Computed values

r2SCAN+rVV10 run on francium protactinium selenide Fr3PaSe8 (space group I-42m, no. 121) finished: E_above_hull = 0.0 meV per atom, crystal density = 5.76 g/cm³, energy of formation including the spin-orbit interaction = -1.116 eV atom⁻¹
r2SCAN+U run on potassium lanthanum cerium oxide K2LaCeO4 (space group P2/m, no. 10) finished: E_above_hull = 0.0 meV per atom, crystal density = 4.78 g/cm³
r2SCAN+rVV10 run on K2Pu2ZrSe6 (space group C2/m) finished: E_above_hull = 16 meV per atom, cohesive energy of the solid = 4.61 eV atom⁻¹, crystal density = 5.55 g/cm³, energy of formation including the spin-orbit interaction = -1.734 eV atom⁻¹
r2SCAN run on Sr2IrTaO6 (space group C2/m) finished: E_above_hull = 11 meV per atom, cohesive energy of the solid = 6.25 eV atom⁻¹, crystal density = 8.48 g/cm³, energy of formation including the spin-orbit interaction = -2.685 eV atom⁻¹
r2SCAN run on NaAuS2O8 (space group P21/c, no. 14) finished: E_above_hull = 0.0 meV per atom, cohesive energy of the solid = 4.05 eV atom⁻¹, crystal density = 4.16 g/cm³, energy of formation including the spin-orbit interaction = -1.298 eV atom⁻¹
r2SCAN+rVV10 run on potassium lanthanum osmium iodide K4La6OsI14 (space group P4/mnc, no. 128) finished: E_above_hull = 8 meV per atom, cohesive energy of the solid = 3.89 eV atom⁻¹, crystal density = 4.55 g/cm³, energy of formation including the spin-orbit interaction = -1.554 eV atom⁻¹
r2SCAN+rVV10 run on sodium strontium actinium telluride NaSr2AcTe4 (space group P2/m, no. 10) finished: E_above_hull = 19 meV per atom, cohesive energy of the solid = 4.19 eV atom⁻¹, crystal density = 5.29 g/cm³, energy of formation including the spin-orbit interaction = -1.819 eV atom⁻¹
r2SCAN run on calcium titanium oxide Ca2TiO4 (space group Fddd, no. 70) finished: E_above_hull = 47 meV per atom, cohesive energy of the solid = 6.23 eV atom⁻¹, crystal density = 3.18 g/cm³